Within r2SCAN+U+rVV10, nickel hydrazinium sulfate [No. 2] is found to have an elastic constant (C44) of 9.6 GPa, an elastic constant (C55) of 18.7 GPa, an elastic constant (C66) of 35.3 GPa, an elastic constant (C14) of 1.9 GPa, an elastic constant (C15) of 5.4 GPa and an elastic constant (C16) of -4.2 GPa.

GaInAu [No. 129] was studied in r2SCAN, where its elastic constant (C11) equals 112 GPa, its elastic constant (C12) equals 59.9 GPa, its elastic constant (C13) equals 63.5 GPa, its elastic constant (C33) equals 95.1 GPa, its elastic constant (C44) equals 26.8 GPa and its elastic constant (C66) equals 17.0 GPa.

Sn2GaNb5 [No. 140] was studied in r2SCAN, where its elastic constant (C11) equals 310 GPa, its elastic constant (C12) equals 107 GPa, its elastic constant (C13) equals 95.4 GPa, its elastic constant (C33) equals 300 GPa, its elastic constant (C44) equals 66.4 GPa and its elastic constant (C66) equals 90.4 GPa.

Within r2SCAN, YIn5 [Cmmm] (remark: elastically unstable) is found to have an elastic constant (C11) of 63.1 GPa, an elastic constant (C12) of 52.5 GPa, an elastic constant (C13) of 47.8 GPa, an elastic constant (C22) of 61.0 GPa, an elastic constant (C23) of 53.1 GPa and an elastic constant (C33) of 59.4 GPa.

Within r2SCAN, Mn8VNb3 [No. 1] is found to have an elastic constant (C24) of 8.2 GPa, an elastic constant (C25) of 10.4 GPa, an elastic constant (C26) of -0.1 GPa, an elastic constant (C34) of 1.1 GPa, an elastic constant (C35) of -2.0 GPa and an elastic constant (C36) of 0.3 GPa.

CrO2F2 [P21/c] was studied in r2SCAN+rVV10, where its elastic constant (C44) equals 16.9 GPa, its elastic constant (C55) equals 21.1 GPa, its elastic constant (C66) equals 15.6 GPa, its elastic constant (C15) equals 0.4 GPa, its elastic constant (C25) equals -1.1 GPa and its elastic constant (C35) equals -8.2 GPa.

Within r2SCAN+rVV10, C20H20S2 [No. 2] is found to have an elastic constant (C11) of 16.5 GPa, an elastic constant (C12) of 7.6 GPa, an elastic constant (C13) of 11.8 GPa, an elastic constant (C22) of 17.7 GPa, an elastic constant (C23) of 12.7 GPa and an elastic constant (C33) of 16.3 GPa.

Within r2SCAN, Pt4Sr5 [No. 62] is found to have an elastic constant (C44) of 23.6 GPa, an elastic constant (C55) of 26.2 GPa and an elastic constant (C66) of 19.2 GPa.